First-principles data

With r2SCAN meta-GGA, we obtain for MgInGa4 (Immm) an absolute value of the nuclear quadrupole coupling constant of indium of 181 MHz, a highest ν_NQR(In) of 29.6 MHz, a principal EFG component V_zz at the Ga site of 5.50 ×10²¹ V/m², an EFG asymmetry parameter η at the Ga site of 0.84, an absolute value of the nuclear quadrupole coupling constant of gallium of 22.7 MHz and a highest ν_NQR(Ga) of 12.6 MHz. With r2SCAN meta-GGA, we obtain for ordered Na0.5Li1.5ZrS3 (C2/m, monoclinic) an absolute value of the nuclear quadrupole coupling constant of zirconium of 12.5 MHz and a highest ν_NQR(Zr) of 3.70 MHz. Calculations on In2GaBi (P4/mmm, tetragonal) with r2SCAN+rVV10 yield an absolute value of the nuclear quadrupole coupling constant of gallium of 1.69 MHz, a highest ν_NQR(Ga) of 0.843 MHz, a principal EFG component V_zz at the Bi site of -23.6 ×10²¹ V/m², an EFG asymmetry parameter η at the Bi site of 0.00, an absolute value of the nuclear quadrupole coupling constant of bismuth of 241 MHz and a highest ν_NQR(Bi) of 40.2 MHz. Calculations on CdGaAlS4 (I-4, tetragonal) with r2SCAN meta-GGA yield an absolute value of the nuclear quadrupole coupling constant of sulfur of 13.6 MHz and a highest ν_NQR(S) of 7.44 MHz. Calculations on MgHf2ZrN4 (Imma, orthorhombic) with r2SCAN meta-GGA yield an absolute value of the nuclear quadrupole coupling constant of zirconium of 2.76 MHz and a highest ν_NQR(Zr) of 0.812 MHz. With r2SCAN meta-GGA, we obtain for Zr2NiGeSi (C2/m, monoclinic) an absolute value of the nuclear quadrupole coupling constant of germanium of 49.2 MHz, a highest ν_NQR(Ge) of 8.16 MHz, a principal EFG component V_zz at the Si site of 2.26 ×10²¹ V/m² and an EFG asymmetry parameter η at the Si site of 0.06. With r2SCAN+rVV10, we obtain for RbNaZrTe3 (C2/c, monoclinic) an absolute value of the nuclear quadrupole coupling constant of sodium of 1.07 MHz, a highest ν_NQR(Na) of 0.536 MHz, a principal EFG component V_zz at the Zr site of 3.23 ×10²¹ V/m², an EFG asymmetry parameter η at the Zr site of 0.90, an absolute value of the nuclear quadrupole coupling constant of zirconium of 13.7 MHz and a highest ν_NQR(Zr) of 3.70 MHz. With r2SCAN meta-GGA, we obtain for TaCoAl2 (P4/mmm) an absolute value of the nuclear quadrupole coupling constant of cobalt of 30.0 MHz, a highest ν_NQR(Co) of 6.42 MHz, a principal EFG component V_zz at the Al site of -0.98 ×10²¹ V/m², an EFG asymmetry parameter η at the Al site of 0.00, an absolute value of the nuclear quadrupole coupling constant of aluminum of 3.47 MHz and a highest ν_NQR(Al) of 1.04 MHz. With r2SCAN meta-GGA, we obtain for LaLuNi2Si4 (Amm2) an absolute value of the nuclear quadrupole coupling constant of lutetium of 407 MHz and a highest ν_NQR(Lu) of 85.5 MHz. With r2SCAN+rVV10, we obtain for CaHfSb2 (R-3m, rhombohedral) an absolute value of the nuclear quadrupole coupling constant of hafnium of 519 MHz, a highest ν_NQR(Hf) of 111 MHz, a principal EFG component V_zz at the Sb site of -3.09 ×10²¹ V/m², an EFG asymmetry parameter η at the Sb site of 0.00, an absolute value of the nuclear quadrupole coupling constant of antimony of 40.5 MHz and a highest ν_NQR(Sb) of 12.2 MHz. With r2SCAN+rVV10, we obtain for KNa2AgBr4 (Cmcm) an absolute value of the nuclear quadrupole coupling constant of sodium of 1.06 MHz, a highest ν_NQR(Na) of 0.540 MHz, a principal EFG component V_zz at the Ag site of -1.66 ×10²¹ V/m² and an EFG asymmetry parameter η at the Ag site of 0.26. Calculations on LaMgAg (P-6m2, hexagonal) with r2SCAN meta-GGA yield an absolute value of the nuclear quadrupole coupling constant of magnesium of 7.54 MHz, a highest ν_NQR(Mg) of 2.26 MHz, a principal EFG component V_zz at the Ag site of 10.8 ×10²¹ V/m² and an EFG asymmetry parameter η at the Ag site of 0.00. Calculations on Cs2MoBr5Cl (Fmm2, orthorhombic) with r2SCAN+U+rVV10 yield an absolute value of the nuclear quadrupole coupling constant of molybdenum of 7.43 MHz, a highest ν_NQR(Mo) of 2.22 MHz, a principal EFG component V_zz at the Cl site of 11.1 ×10²¹ V/m², an EFG asymmetry parameter η at the Cl site of 0.60, an absolute value of the nuclear quadrupole coupling constant of chlorine of 21.9 MHz and a highest ν_NQR(Cl) of 11.6 MHz. Calculations on BiCuIn4Se8 (R3m, rhombohedral) with r2SCAN+rVV10 yield an absolute value of the nuclear quadrupole coupling constant of copper of 5.20 MHz and a highest ν_NQR(Cu) of 2.60 MHz. Calculations on CeAl2Ge2 (P-3m1) with r2SCAN meta-GGA yield an absolute value of the nuclear quadrupole coupling constant of germanium of 11.1 MHz and a highest ν_NQR(Ge) of 1.84 MHz. Calculations on Ti2NiSb (P2_1/m, monoclinic) with r2SCAN meta-GGA yield an absolute value of the nuclear quadrupole coupling constant of antimony of 29.1 MHz and a highest ν_NQR(Sb) of 7.78 MHz. With r2SCAN meta-GGA, we obtain for Hf6Ni2S (C2/m) an absolute value of the nuclear quadrupole coupling constant of sulfur of 1.59 MHz and a highest ν_NQR(S) of 0.917 MHz. With r2SCAN+rVV10, we obtain for CoInSn2Te (P4/mmm, tetragonal) an absolute value of the nuclear quadrupole coupling constant of indium of 693 MHz, a highest ν_NQR(In) of 115 MHz, a principal EFG component V_zz at the Sn site of -53.6 ×10²¹ V/m², an EFG asymmetry parameter η at the Sn site of 0.06, a principal EFG component V_zz at the Te site of 9.72 ×10²¹ V/m² and an EFG asymmetry parameter η at the Te site of 0.00. With r2SCAN+rVV10, we obtain for La2SbTe (R-3m, rhombohedral) an absolute value of the nuclear quadrupole coupling constant of antimony of 19.8 MHz, a highest ν_NQR(Sb) of 5.95 MHz, a principal EFG component V_zz at the Te site of -1.67 ×10²¹ V/m² and an EFG asymmetry parameter η at the Te site of 0.00. With r2SCAN meta-GGA, we obtain for ZrNb2Sb (Cmcm, orthorhombic) an absolute value of the nuclear quadrupole coupling constant of antimony of 17.3 MHz and a highest ν_NQR(Sb) of 4.66 MHz. With r2SCAN meta-GGA, we obtain for SrMg2Ga (P4/nmm, tetragonal) an absolute value of the nuclear quadrupole coupling constant of gallium of 2.99 MHz and a highest ν_NQR(Ga) of 1.50 MHz.